Computed values

Q: What does r2SCAN+rVV10 give for MnTeSe4 in C2/m, #12 (at 600 kelvin) (remark: metallic, and in good metals electrons carry most of the heat; the lattice part leaves out scattering by electrons, so may be too high)?
A: The κ_L is 2.5 W/(m K), the κ_lat without phonon-isotope scattering is 2.5 W/(m K), the lattice thermal conductivity including grain-boundary scattering (100 nm grains) is 2.0 W/(m K), the lattice contribution to the thermal diffusivity is 1.5 mm²/s, the C_V is 1.69 MJ/(m³ K) and the heat-capacity-weighted anharmonic phonon linewidth as a percentage of frequency is 3.9.

Q: What does r2SCAN give for CaIr2Zn4 in I4/mmm, #139?
A: The Drude plasma frequency is 4.55 eV, the √⟨v_F²⟩ is 4.99 ×10⁵ m/s, the bulk resistivity × electron mean free path is 12.9 ×10⁻¹⁶ Ω m², the minimum plasma frequency is 4.07 eV, the largest principal plasma frequency is 4.77 eV and the best-axis ρλ is 12.4 ×10⁻¹⁶ Ω m².

Q: What does r2SCAN give for Sr3In8Ge3 in Immm, #71?
A: The volume per atom is 26.9 A^3/atom.

Task: estimate the r2SCAN result for Al6Am4O12Se in I-43m, #217.
Answer: formation energy relative to the convex hull 9 meV per atom, cohesive energy per atom 6.01 eV/atom, ρ_calc 5.84 g cm⁻³ and formation energy per atom including spin-orbit coupling -3.054 eV/atom

Task: estimate the r2SCAN+U result for the (001) surface plane of mullite-type Bi2Fe2Ga2O9 (half a layer of Bi2O2 termination above 2 O).
Answer: Fe magnetic moment (topmost sites, within atomic spheres) 3.85 Bohr magnetons

Task: estimate the r2SCAN+rVV10 result for InGaSeS in P-3m1, #164 (at 600 kelvin).
Answer: third-order anharmonic force in classically sampled thermal configurations as a percent of the harmonic force 25, percentage share of four-phonon interactions in the scattering of heat-conducting phonons 22 and percent of lattice heat conduction due to interband phonon tunneling 1

Task: estimate the PBEsol+DMFT result for WCr2PtP in P4/mmm.
Answer: maximum long-time d-shell magnetic moment in the paramagnetic phase 3.323 Bohr magnetons and maximum short-time (τ = 0) d-shell moment 3.604 Bohr magnetons

Task: estimate the r2SCAN result for Ra2ThTiO6 in Fm-3m, #225.
Answer: O 2p PDOS per atom integrated over occupied states 5.0 and centre of gravity of the occupied O 2p states with respect to the top of the valence band -1.64 eV

Task: estimate the PBEsol result for Sc6Sn2As in P-62m, #189 (remark: without LO-TO splitting).
Answer: highest-frequency Γ mode without LO–TO splitting 257 cm-1

Q: What does RPA+ on r2SCAN's orbitals give for Co migration by the interstitial mechanism in GaAs (zinc-blende, charge +1, unpaired electrons: 2) (remark: The search reached its limit of time before it had tried every likely hop, so a lower path is likelier than usual)?
A: The migration energy for three-dimensional diffusion is 0.55 eV.

Task: estimate the HISS result for the (010) surface plane of V3Cu in Cmmm, #65 (9.7 Å thick) (remark: doubtful: it includes the strain energy of another functional's geometry).
Answer: γ_surf 2.51 J/m2

Task: estimate the r2SCAN+rVV10 result for S-Se-Ge glass (33 at.% Se and 31 at.% Ge, balance S) (remark: a learned potential made the glass).
Answer: average Ge Born effective charge Z* 2.43 e, average S Born effective charge Z* -1.32 e and average Se Born effective charge Z* -0.87 e

Q: What does r2SCAN give for Ba2InGa4Ge3 in P-4m2?
A: The Ba 5p PDOS per atom integrated over occupied states is 5.9, the mean energy of the filled barium 5p states measured from the Fermi level is -14.23 eV, the In 5s PDOS per atom integrated over occupied states is 1.2, the mean energy of the filled indium 5s states measured from the Fermi level is -5.79 eV, the In 5p PDOS per atom integrated over occupied states is 2.1 and the mean energy of the filled indium 5p states measured from the Fermi level is -3.63 eV.

Task: estimate the r2SCAN+rVV10 result for 1L-SnS contacted by Sb(01-12).
Answer: unrelaxed separation energy per unit area 0.424 J/m2, WF of the contact 4.229 eV and vacuum level with the sheet relative to that without it -0.138 eV

Task: estimate the r2SCAN result for Rb3K2IO6 in C2/m, #12.
Answer: shear modulus 18.8 GPa, elastic modulus 48.7 GPa, lateral contraction ratio ν 0.30, ρ_calc 4.20 g cm⁻³, bulk modulus B 40.1 GPa and A^U 2.6

Task: estimate the mBEEF result for half-Heusler TiIrAs (external pressure of 8 GPa).
Answer: volume per atom 16.1 A^3/atom

Task: estimate the r2SCAN with HSE06 band edges result for Al(Sn) in TiSn7O16 in Immm, #71 (4i site at (0, 0, 0.25), under the growth conditions most favorable for the defect).
Answer: ΔE_f(q = +1) with the Fermi energy at the VBM 2.05 eV, ΔE_f(q = 0) with the Fermi energy at the VBM 2.09 eV and ΔE_f(q = -1) with the Fermi energy at the VBM 2.87 eV

Task: estimate the r2SCAN+rVV10 result for PdO2 in Pa-3, #205.
Answer: shear modulus 120 GPa and elastic modulus 310 GPa

Task: estimate the r2SCAN+rVV10 with HSE06 band edges result for Mg4Nb2O9(0001) [P-3c1] covered by Be(0001) [P63/mmc] (remark: this method failed a lab check: a barrier's change between two metals on one substrate).
Answer: electron Schottky barrier 3.97 eV and hole Schottky barrier 1.27 eV

Q: What does r2SCAN+U give for FeOsO4 in I41md, #109?
A: The ⟨ω_ph⟩ is 383 cm-1, the equivalent Debye temperature for the first phonon frequency moment is 734 K, the vibrational zero-point energy is 71.1 meV per atom and the specific heat at constant volume at 298 K is 0.358 kJ/(kg K).

Q: What does r2SCAN give for Hf6CuTe2 in P-62m, #189?
A: The enthalpy of formation is -0.42 eV/atom.

Q: What does LDA (VWN) give for Mn2N in P-31m?
A: The magnetization M is 1.29 μB per atom.

Task: estimate the DD-RSH-CAM result for F(O) in berlinite (AlPO4) (6c lattice site at (0.12, 0.71, 0.27) in reduced coordinates).
Answer: trap level E_t − E_v (-1/+1) 6.92 eV and trap depth E_c − E_t (-1/+1) 4.01 eV

Q: What does PBEsol give for the (100) surface plane of CeAgAs2 in P4/nmm, #129 (4.0 Å thick)?
A: The electron work function is 4.11 eV.